Calculated properties

compound	symmetry	theory	result
hexagonal CuFeLaNi3	P-6m2	r²SCAN	absolute value of eQV_zz/h at the copper nucleus 24.1 MHz; highest Cu NQR frequency 12.1 MHz
monoclinic Ca2Sn3SrTe6	C2/m	r2SCAN+rVV10	absolute value of eQV_zz/h at the calcium nucleus 0.363 MHz; highest Ca NQR frequency 0.078 MHz
trigonal InLaPdPt	P-3m1	r²SCAN	absolute value of eQV_zz/h at the palladium nucleus 58.5 MHz; highest Pd NQR frequency 17.5 MHz
Ca3Ga2O12Si3 garnet	-	r²SCAN	absolute value of eQV_zz/h at the oxygen nucleus 4.67 MHz; highest O NQR frequency 1.35 MHz
orthorhombic MnRbSbSe3	Cmc21	r2SCAN+rVV10	absolute value of eQV_zz/h at the manganese nucleus 22.6 MHz; highest Mn NQR frequency 6.73 MHz; Vzz at the Sb nucleus -3.50 ×10²¹ V/m²; asymmetry parameter of the electric field gradient at Sb 0.37; absolute value of eQV_zz/h at the antimony nucleus 46.0 MHz; highest Sb NQR frequency 13.4 MHz
orthorhombic BeRb2Se4Si	Fddd	r2SCAN+rVV10	absolute value of eQV_zz/h at the beryllium nucleus 0.063 MHz; highest Be NQR frequency 0.033 MHz; Vzz at the Si nucleus -0.155 ×10²¹ V/m²; asymmetry parameter of the electric field gradient at Si 0.66; Vzz at the Se nucleus 23.6 ×10²¹ V/m²; asymmetry parameter of the electric field gradient at Se 0.55
Cr(Se2O5)(HSeO3)	P21/c	r2SCAN+U	absolute value of eQV_zz/h at the hydrogen nucleus 0.195 MHz; highest H NQR frequency 0.155 MHz
monoclinic AcCs2GaI6	C2/m	r2SCAN+rVV10	absolute value of eQV_zz/h at the gallium nucleus 2.50 MHz; highest Ga NQR frequency 1.32 MHz; Vzz at the Ac nucleus 4.74 ×10²¹ V/m²; asymmetry parameter of the electric field gradient at Ac 0.60
Ba2Ag4SbAs3	P-4m2	r²SCAN	absolute value of eQV_zz/h at the antimony nucleus 416 MHz; highest Sb NQR frequency 125 MHz
triclinic CaO4Ru	P-1	r²SCAN	absolute value of eQV_zz/h at the ruthenium nucleus 110 MHz; highest Ru NQR frequency 29.8 MHz
tetragonal Ge3MgPd4Sr2	P-4m2	r²SCAN	absolute value of eQV_zz/h at the magnesium nucleus 3.45 MHz; highest Mg NQR frequency 1.04 MHz
trigonal Cl6CuNaSn	P-31c	r2SCAN+rVV10	absolute value of eQV_zz/h at the chlorine nucleus 31.2 MHz; highest Cl NQR frequency 16.3 MHz